First-principles data

Ag2BaSe2SiTe2 (C2); HSE06 + SOC; undoped Seebeck coefficient (best conducting, 600 K): 263 μV/K; undoped Seebeck coefficient (best conducting, 900 K): 184 μV/K; undoped Seebeck coefficient (second, 600 K): -213 μV/K; undoped Seebeck coefficient (second, 900 K): -147 μV/K; undoped Seebeck coefficient (third, 600 K): 117 μV/K; undoped Seebeck coefficient (third, 900 K): 95 μV/K
TiBr2I2 (Cmmm), +3.6% shear strain between [001] and [100]; HSE06+D3; calculated smallest direct gap: 1.282 eV; hole mass (harmonic mean over directions): 1.498 m_e; energy relative to the unstrained cell: 0.439 meV/atom; shear stress: 0.114 GPa
Ag2Au6Pt (C2/m); r²SCAN; mean Bader charge (Pt): -0.12 e; mean Bader charge (Ag): 0.25 e; mean Bader charge (Au): -0.06 e
CrGa2Pt4 (Pnma); r²SCAN; bulk modulus: 201 GPa